DFT results

Calculations on TaOBrCl2 (space group C2/m) with hybrid DFT (HSE06) yield a calculated least direct gap of 3.79 eV, a calculated band gap with spin-orbit coupling of 3.70 eV and a calculated least direct gap with spin-orbit coupling of 3.70 eV.

With DFT (r2SCAN), we obtain for CuNiZrSc (space group F-43m) an energy of formation of -0.3 eV/atom.

With r2SCAN with HSE06 band edges, we obtain for Zr_Ba in BaZrO3 (barium zirconate) (space group I4/mcm) (in the growth that favours it most) (remark: further charges may be stable) a formation energy with Fermi level at valence band top (charge +2) of -5.50 eV.

With the RPA on a reaction (on r2SCAN's orbitals), we obtain for AlSrH5 (space group Pbcm) an energy to give off H2 by the RPA of 0.41 eV per molecule.

Calculations on Ba2Cu2Cd2S5 (space group C2/m) with DFT (r2SCAN) yield a bulk modulus of 50 GPa.

With HSE06 with spin–orbit coupling, we obtain for InAsS (space group P21/m) a undoped conductivity over relaxation time (300 K) of 11 ×10¹⁸ per Ω m s and a undoped conductivity over relaxation time (900 K) of 23 ×10¹⁸ per Ω m s.

Calculations on V2LuYO8 (space group I-4m2) with r2SCAN+D3(BJ)-ATM yield a static permittivity of 11.

Calculations on PbZr2Y2Sb (space group Imma) with DFT (r2SCAN) yield a density of states within about 0.4 eV of the Fermi level of 0.734 states/eV per atom and a highest zone-centre vibration of the computed cell of 222.2 cm⁻¹.

With DFT (r2SCAN), we obtain for the MgLa2O4 (111) surface (space group Cmce) a surface energy of 1.1 J/m2.

With DFT (r2SCAN), we obtain for Al4CuPt3Y2 (space group P-4m2) an interband ε2 (0.5 eV) of 97, an interband ε2 (0.75 eV) of 57, an interband ε2 (1 eV) of 35, an interband ε2 (1.25 eV) of 24, an interband ε2 (1.5 eV) of 20 and an interband ε2 (2 eV) of 11.

With r2SCAN with spin–orbit coupling, we obtain for electron transport in NaZn(CO3)(OH) (space group Pc) a Seebeck coefficient at 600 K (doping 1e+18 per cm³) of -500 μV/K, a Seebeck coefficient at 600 K (doping 1e+19 per cm³) of -305 μV/K and a Seebeck coefficient at 600 K (doping 1e+20 per cm³) of -129 μV/K.

With DFT (r2SCAN), we obtain for CrPdO4 (space group I41md) a colour CIELAB (L*) of 61, a colour CIELAB (a*) of 6, a colour CIELAB (b*) of -3 and a colour CIELAB (C*) of 7.

With DFT (r2SCAN), we obtain for AlZn5Ca6 (space group Cmmm) a mean Bader basin volume (Ca) of 15.4 Å³, a mean Bader basin volume (Zn) of 33.2 Å³ and a mean Bader basin volume (Al) of 37.3 Å³.

Calculations on Lu2Si2O7 (lutetium pyrosilicate) (space group C2/m) with PBEsol, at the ground state's structure yield an estimated depth of Ce³⁺'s 5d level below the conduction band of 0.40 eV.

With PBE0, we obtain for Al_Zr-N_O in monoclinic zirconia (remark: Al_Zr–N_O(+4) has rearranged away from the named sites) a binding energy (positive if they attract) (Al_Zr(0) + N_O(+4) → Al_Zr–N_O(+4)) of 3.08 eV.

With r2SCAN+rVV10, we obtain for Zr2Sc7S11 (space group C2/m) an energy of formation of -2.2 eV/atom.